Ba6PS4 (Cmcm); HSE06; theoretical energy band gap 0.0 eV
tetragonal S1 Te1 Zn2 (P4̄m2), free carriers (electrons); r2SCAN + spin-orbit coupling; highest power factor normalised by the relaxation time at 900 K with a Seebeck coefficient of magnitude no less than 100 microvolts per K 8.4 ×10¹⁰ W/(m K² s)
monoclinic Cl16 Cu3 Mn5 (Cm); r2SCAN+U; shortest Cu–Cl bond length 2.28 angstrom; shortest Mn–Cl bond length 2.47 angstrom
orthorhombic Ga4 La2 Y1 (Immm); r²SCAN; normalized volume derivative of the magnetic moment, (V/M)(dM/dV) 1.70; bulk modulus under hydrostatic loading 56.8 GPa
cubic Cr1 Fr1 N2 (Fd3̄m); r2SCAN + spin-orbit coupling; orbital moment of Cr for a-axis magnetisation -0.015 μB
monoclinic C5 Fe1 O5 (C2/c), (001)-plane biaxial strain: -2%; r2SCAN+D3(BJ); energy relative to the unstrained structure 0.676 meV/atom; mean in-plane stress (negative in compression) -0.393 GPa
orthorhombic Ag1 Cr1 F3 O3 V1 (P2₁2₁2₁); r2SCAN+U; heat of formation -2.3 eV atom⁻¹
monoclinic Al4 O8 Ti1 (C2/m); Boltzmann equation in r2SCAN; off-diagonal share of the lattice thermal conductivity at 300 K from r2SCAN Boltzmann transport 3.59 %; κ_L,max/κ_L,min at 300 K (r2SCAN, BTE) 2.84; lattice thermal conductivity along the least conductive direction at 300 K (BTE, r2SCAN) 10.81 W/mK; mean relative spectral width of the phonon modes at 300 K from Boltzmann transport theory at the r²SCAN level 1.34 %; avg. lattice thermal conductivity (LTC) at 300 K with the r2SCAN meta-GGA 18.72 W/mK
orthorhombic Br2 Li5 N1 (Immm); r²SCAN; mean Bader effective charge Q_B of Li 0.88 e; mean Bader effective charge Q_B of N -2.48 e; mean Bader effective charge Q_B of Br -0.95 e
W (110)/rhombohedral trifluoride-type AlF₃ (112̄0) stack; r2SCAN+rVV10 (remark: this method failed a lab check: a work of adhesion's change between two substrates); W_sep 0.640 J m⁻²; effective work of adhesion min(W_sep, 2γ_metal) 0.638 J m⁻²; wetting angle 147 deg
NiRh5Ga4 (P4/mmm); r²SCAN; interband part of Im ε(ω) at a photon energy of 3 eV 14; interband part of Im ε(ω) at a photon energy of 5 eV 5.0
LiHoO2 (P21/c), holes; r2SCAN + spin-orbit coupling; absolute Seebeck coefficient S(T = 600 K) at doping level N = 1e+18 cm⁻³ 809 μV K⁻¹; absolute Seebeck coefficient S(T = 600 K) at doping level N = 1e+19 cm⁻³ 611 μV K⁻¹; absolute Seebeck coefficient S(T = 600 K) at doping level N = 1e+20 cm⁻³ 412 μV K⁻¹; absolute Seebeck coefficient S(T = 600 K) at doping level N = 1e+21 cm⁻³ 213 μV K⁻¹